Computed values

the RPA on a reaction (on r2SCAN's orbitals) gives MgRhSb [F4̄3m] an energy to release solid magnesium in the random phase approximation of 0.20 eV per Mg atom.